{"compound": "Mg2HgCdSe4", "space_group": "I-42m", "system": "Cr on the Mg site", "method": "r2SCAN+rVV10 with HSE06 band edges", "ZPL of the conduction-band-to-defect transition (initial charge state +1) [eV]": 1.00, "relaxation energy E_rel (electron capture, initial charge +1) [eV]": 0.38, "mean phonon energy ħω for electron capture at q = +1 [meV]": 22, "lower-bound estimate of the Huang–Rhys parameter S for electron trapping in charge state +1": 17.2, "configuration-coordinate crossing-point barrier for electron capture by the +1 charge state [eV]": 0.26, "E_em (radiative e⁻ capture, initial charge +1) [eV]": 0.62}
{"compound": "Sr6TiO8", "space_group": "Fm-3m", "system": "O vacancy, atomic position 24e: 0.2, 0, 0", "method": "r2SCAN with HSE06 band edges", "remark": "further charges may be stable", "ZPL position for hole capture by a center of charge +1 [eV]": 2.83, "relaxation energy for hole capture in charge state +1 [eV]": 0.77, "⟨ħω⟩ (h⁺ capture, initial q = +1) [meV]": 47, "lower-bound estimate of the Huang–Rhys parameter S for hole trapping in charge state +1": 16.5, "classical energy barrier for hole capture by multiphonon emission at charge +1 [eV]": 1.38, "luminescence band maximum for radiative capture of a hole by the defect with charge +1 [eV]": 2.06}